Calculated properties

* monoclinic Ta₂CrO₆ (space group C2/m): r2SCAN+U shifted to the HSE06 gap n(0) 2.09, electronic dielectric constant 4.36, index of refraction at 589 nm 2.16, static electronic birefringence 0.222, birefringence at a wavelength of 589 nm 0.293, reciprocal dispersive power 16
* interface of AlSb₀.₈₁₂₅As₀.₁₈₇₅ with In₀.₅₆₂₅Ga₀.₄₃₇₅As₀.₀₆₂₅P₀.₉₃₇₅, coherently strained to (001)-oriented InP: HSE06 with spin–orbit coupling conduction band step from the first layer to the second layer -0.420 eV, valence band step from the second layer to the first layer 0.545 eV, computed band gap of the first layer 1.197 eV, computed band gap of the second layer 1.322 eV
* tetragonal ZnSr₃ON₂ (space group P4/mmm): r2SCAN Sr root mean square displacement (1D RMSD) at 298 K 0.083 angstrom, Zn root mean square displacement (1D RMSD) at 298 K 0.087 angstrom, O root mean square displacement (1D RMSD) at 298 K 0.102 angstrom, N root mean square displacement (1D RMSD) at 298 K 0.092 angstrom
* trigonal TiLiCsCl₆ (space group P312): r2SCAN with spin–orbit coupling spin splitting of the valence band 3 meV, spin-splitting energy ΔE (CB) 0.00 meV
* UP2S7 (space group Fddd), at 600 K: r2SCAN+rVV10 wavenumber below which modes carry 50% of the heat in a polycrystal with 100 nm grains 29 cm^-1, wavenumber below which modes carry 90% of the heat in a polycrystal with 100 nm grains 72 cm^-1
* cubic NbFeF₆ (space group Fm3̄m), tantalum substitutional on niobium, substitution level 1/4: r2SCAN net spin magnetic moment per cell 12 μB, largest single-site spin moment (m_max) 3.672 μB
* MnCrAl (space group P4/nmm): rMS-RPBEl mean density of states in a window of roughly ±0.2 eV centred on EF 0.805 states/eV per atom
* triclinic AsCl₁₁ (space group P1̄): HSE06 computed Eg 2.5 eV
* cubic Cr₄Mn₃LaO₁₂ (space group Im3̄): r2SCAN+U energy above the hull (EAH) 0.0 meV/atom, volumetric mass density 5.75 g/cm3
* C12H14N2O2 (space group P-1): r2SCAN+rVV10 energy above the hull (EAH) 121 meV/atom, cohesive energy per atom 4.92 eV per atom, volumetric mass density 1.43 g/cm3
* cubic In₄PtPd₃ (space group Im3̄m): linear response in r2SCAN λ 0.69
* tetragonal RhCoCaSi₂ (space group I4̄m2), spin-orbit: if heavy: r2SCAN electrical resistivity due to phonon scattering at 300 K along the least resistive direction 8.33 μΩ cm, maximum-to-minimum directional resistivity ratio 1.69, r2SCAN Ziman electron-phonon resistivity at 77 K, SOC-corrected where applicable 1.13 μΩ cm, relative increase in electron-phonon resistivity with temperature at 300 K in r²SCAN (spin-orbit correction included, if any) 0.402 % per K, electron Drude lifetime τD at T = 300 K from r2SCAN, with spin–orbit correction if any 23.3 fs, plasma energy ħω_p calculated with r2SCAN, including any SOC shift 4.29 eV
* orthorhombic ZrTiB₂ (space group Amm2): r2SCAN+rVV10 enthalpy of formation -0.8 eV per atom
* TaNb (space group Fd-3m): r2SCAN elastic modulus c11 263 GPa, elastic modulus c12 152 GPa, elastic modulus c44 45.6 GPa
* Rh3Zn8 (space group C2/m): r2SCAN Rh 4d electron count per atom (filled states) 8.9, Rh 4d-band center vs. EF (occupied states) -2.26 eV, Zn 3d electron count per atom (filled states) 10, Zn 3d-band center vs. EF (occupied states) -7.43 eV
* triclinic Fe₉(OH)₂₇·5H₂O (space group P1): r2SCAN+U+rVV10 magnetization allowing for noncollinear spins 0.02 T, ΔE = E(FM) − E(lowest order, noncollinear included) 119 meV per magnetic atom